Calculated properties

Sc5RuPt4 in P4/mmm; r2SCAN; energy above the convex hull 15 meV/atom; cohesive energy 6.11 eV atom⁻¹; density of states at the Fermi energy 0.46 per eV per atom; bare Sommerfeld coefficient 10.8 mJ/(mol K²); density 10.57 g/cc; DFT+SOC formation energy -1.170 eV atom⁻¹
Hf3Pt4Zn2 in C2/m; r2SCAN; energy above the convex hull 87 meV/atom; cohesive energy 5.90 eV atom⁻¹; density of states at the Fermi energy 0.50 per eV per atom; bare Sommerfeld coefficient 10.71 mJ/(mol K²); density 15.43 g/cc; DFT+SOC formation energy -0.913 eV atom⁻¹
Pd8Sn2Bi in Immm; r2SCAN; energy above the convex hull 48 meV/atom; cohesive energy 4.17 eV atom⁻¹; density of states at the Fermi energy 0.38 per eV per atom; bare Sommerfeld coefficient 9.8 mJ/(mol K²); density 11.35 g/cc; DFT+SOC formation energy -0.366 eV atom⁻¹
Mn2Cr13S20 in P-1; r2SCAN; energy above the convex hull 16 meV/atom; cohesive energy 4.21 eV atom⁻¹; density of states at the Fermi energy 0.12 per eV per atom; bare Sommerfeld coefficient 9.8 mJ/(mol K²); density 3.97 g/cc
Sr2IrPd3Ga4 in P-4m2; r2SCAN; energy above the convex hull 20 meV/atom; cohesive energy 4.16 eV atom⁻¹; density of states at the Fermi energy 0.41 per eV per atom; bare Sommerfeld coefficient 9.7 mJ/(mol K²); density 8.18 g/cc; DFT+SOC formation energy -0.720 eV atom⁻¹
NiPt9Zn2 in P4/mmm; r2SCAN; energy above the convex hull 2 meV/atom; cohesive energy 5.17 eV atom⁻¹; density of states at the Fermi energy 0.87 per eV per atom; bare Sommerfeld coefficient 24.7 mJ/(mol K²); density 18.43 g/cc; DFT+SOC formation energy -0.258 eV atom⁻¹
Ba2Pd4SnAs3 in P-4m2; r2SCAN; energy above the convex hull 56 meV/atom; cohesive energy 4.03 eV atom⁻¹; density of states at the Fermi energy 0.54 per eV per atom; bare Sommerfeld coefficient 12.8 mJ/(mol K²); density 7.93 g/cc; DFT+SOC formation energy -0.794 eV atom⁻¹
La2Ir3GaSi4 in P-4m2; r2SCAN; energy above the convex hull 76 meV/atom; cohesive energy 6.00 eV atom⁻¹; density of states at the Fermi energy 0.56 per eV per atom; bare Sommerfeld coefficient 13.1 mJ/(mol K²); density 9.57 g/cc; DFT+SOC formation energy -0.923 eV atom⁻¹